Calculated properties

With r²SCAN, we obtain for tetragonal HfZrAgAu (P4mm) an EFG asymmetry parameter η at the Hf site of 0.00, a Vzz(Zr) of 4.78 ×10²¹ V/m² and an EFG asymmetry parameter η at the Zr site of 0.00.
With r²SCAN, we obtain for TiMnCu4Al2 (P4/mmm) a bulk elastic modulus of 138 GPa.
With v2-sregTM, we obtain for tetragonal ordered Hf₀.₈₇₅Ti₀.₁₂₅C (P4/mmm) a density of states within about 0.4 eV of the Fermi energy of 0.141 states/eV per atom.
Calculations on Ti6Sn2S (P-62m) with r²SCAN yield a bandwidth of hyperbolic dispersion of 0.00 eV and an avg. Im ε_inter for λ from 800 to 2500 nm of 40.
Calculations on Rb3AlS3 (C2/m) with r2SCAN+SOC yield a valence-band spin splitting Δv of 0.00 meV, a valence-band spin-splitting strength αv of 0.00 eV Å, a spin splitting of the conduction band of 0.00 meV and a SOC-induced spin-splitting parameter α (conduction band) of 0.00 eV Å.
With r²SCAN, we obtain for orthorhombic Hf₅Rh₆Au (Immm) a Fermi-level DOS projected onto Hf 5d orbitals (per eV per Hf atom) of 0.49, a Fermi-level DOS projected onto Rh 4d orbitals (per eV per Rh atom) of 0.36 and a Fermi-level DOS projected onto Au 5d orbitals (per eV per Au atom) of 0.087.
With r2SCAN+rVV10, we obtain for non-crystalline 58.7Ta₂O₅·41.3TeO₂ (remark: a learned potential made the glass) a mass density of 6.925 g/cm^3, a Young's modulus of elasticity of 72.770 GPa, a cation coordination number (mean) of 5.207, an average bond length of 1.952 Å and a formation energy E_f of -2.571 eV per atom.
Calculations on CsK2Au3Bi2 (R-3m) with HSE06 yield a ρ of 7.416 g/cm^3, an average distance from each atom to its closest neighbor of 3.121 Å, an a of 6.495 Å, a c lattice constant of 22.43 Å and an average nearest-neighbor distance around K (CN = 14) of 3.814 Å.
With r²SCAN, we obtain for orthorhombic MgHgZnS₃ (Imm2) an average volume per atom of 22.6 Å³/atom.
With r²SCAN, we obtain for orthorhombic Ta₃Be₂Si (Fddd) a shear modulus of 145 GPa and a Young's modulus of elasticity of 354 GPa.
Calculations on cubic PoO₂ (Fm3̄m) with r²SCAN yield an electron density-of-states effective mass of 1.2 m0, an effective density of states in the conduction band at 300 K of 3.3e+19 per cm³, a splitting between the lowest and second-lowest conduction bands of 2.84 eV, an effective hole mass of 1.1 m0, a m*_DOS,h of 2.8 m0 and an effective valence band density of states (300 K) of 1.2e+20 per cm³.
Calculations on trigonal Ga₅AlP₆ (P31m) (in the unit cell of Ga₅AlAs₆) with HSE06 yield a calculated lowest direct band-gap energy E_dir of 1.852 eV.
Calculations on a substitutional promethium impurity at the copper site in rhombohedral Cu₃VTe₃S (R3m) with r2SCAN with HSE06 band edges (remark: further charges may be stable) yield a number of unpaired electrons outside 4f shells in charge state +2 of 0.00 and a number of unpaired electrons outside 4f shells in charge state +1 of 1.
With r²SCAN, we obtain for a monoclinic NbVAs₂(101) slab (P2₁/m) a γ_surf of 1.26 J/m².
Calculations on tetragonal VTa₅Pt₂ (P4̄m2) with GGA-PBEsol yield a lowest q = 0 optical phonon frequency ν_opt (minus sign if imaginary) of 66.75 cm^-1.
Calculations on monoclinic BaTe₂F₁₀ (C2/c) with r2SCAN+rVV10 yield an elastic modulus c44 of 24.3 GPa, an elastic modulus c55 of 20.5 GPa, an elastic modulus c66 of 11.6 GPa, an elastic modulus c15 of -5.4 GPa, an elastic modulus c25 of -0.3 GPa and an elastic modulus c35 of 9.1 GPa.